Calculated properties

Q: What does r2SCAN meta-GGA give for Ca4LaO10B3 in Cm?
A: The upper bound on the polarization switching barrier is 157 meV per atom, the upper bound on the polar well depth is 137 meV per atom, the upper limit on the intrinsic ferroelectric switching field Esw is 167 MV/cm and the total-energy difference E(nonpolar reference) − E(polar) is 137 meV per atom.

Task: estimate the r2SCAN+U result for FeSc2VO6 in P1.
Answer: upper bound on the polarization switching barrier 153 meV per atom

Q: What does r2SCAN+U give for NiS3O9 in Cc?
A: The upper bound on the polarization switching barrier is 66.8 meV per atom, the upper bound on the polar well depth is 51.1 meV per atom, the upper limit on the intrinsic ferroelectric switching field Esw is 256 MV/cm and the total-energy difference E(nonpolar reference) − E(polar) is 51.1 meV per atom.